DFT results

PBEsol predicts that rutile niobium dioxide has an enthalpy of formation of -2.62 eV/atom. When it is measured, the formation enthalpy is -797 kJ/mol (rutile type).
r2SCAN gives CoAl6Ge2 (space group P-62m) an enthalpy of formation of -0.11 eV/atom.
r2SCAN predicts that hexagonal SrIn12O19 (space group P63/mmc, No. 194) has an enthalpy of formation of -1.86 eV/atom.
r²SCAN+U gives Ni3(O2)4 (space group R-3) an enthalpy of formation of -0.58 eV/atom.
r2SCAN predicts that ZrAuTl (space group F-43m) has an enthalpy of formation of -0.36 eV/atom.
SevenNet-l3i5 (machine-learned potential) gives tetragonal PdIn2 (space group I4/mcm, No. 140) an enthalpy of formation of -0.41 eV/atom.
PBEsol predicts that tetragonal MgRu2B2 (space group P4/mbm, No. 127) has an enthalpy of formation of -0.26 eV/atom.
r2SCAN predicts that orthorhombic copper(I) dicyanamide (space group Pnma, No. 62) (remark: doubtful) has an enthalpy of formation of 0.28 eV/atom.
r2SCAN gives Ti4Al (space group Imma) an enthalpy of formation of -0.19 eV/atom.
r2SCAN predicts that tetragonal ScHf2ZrOs4 (space group I4/mmm, No. 139) has an enthalpy of formation of -0.68 eV/atom.
r2SCAN predicts that tetragonal BiAlO3 (space group P4mm, No. 99) has an enthalpy of formation of -2.26 eV/atom.
r2SCAN gives Au2AgSb (space group Pmmm) an enthalpy of formation of 0.00 eV/atom.
PET-MAD-S 1.6 (machine-learned potential) predicts that hexagonal PdZn3 (space group P63/mmc, No. 194) has an enthalpy of formation of -0.36 eV/atom.
r2SCAN gives rock-salt SnS (space group Fm-3m) an enthalpy of formation of -0.39 eV/atom. Measurements on SnS (Pnma) find a formation enthalpy of -100 kJ/mol (298 K).
r2SCAN predicts that rhombohedral Ag4CdN2 (space group R-3m, No. 166) has an enthalpy of formation of 0.88 eV/atom.
r2SCAN predicts that orthorhombic EuSc2Se4 (space group Pnma, No. 62) has an enthalpy of formation of -2.10 eV/atom.
PBEsol predicts that hexagonal Zr2PbC (space group P63/mmc, No. 194) has an enthalpy of formation of -0.76 eV/atom.
rVV10 predicts that monoclinic CaO4 (space group P2/m, No. 10) has an enthalpy of formation of -1.18 eV/atom.
r²SCAN+rVV10 predicts that Sc3GaN2 (space group P63/mmc) has an enthalpy of formation of -1.69 eV/atom.
optB88-vdW predicts that cubic osmium ditelluride (space group Pa-3, No. 205) has an enthalpy of formation of -0.04 eV/atom.
LDA gives TiSi2-type titanium digermanide an enthalpy of formation of -0.53 eV/atom.
r2SCAN gives monoclinic CrZr2S4 (space group C2/m, No. 12) an enthalpy of formation of -1.58 eV/atom.
PBEsol gives orthorhombic La3PdPt3Ga4 (space group Imm2, No. 44) an enthalpy of formation of -0.93 eV/atom.
r2SCAN predicts that orthorhombic CaMgCu2 (space group Pnma, No. 62) has an enthalpy of formation of -0.07 eV/atom.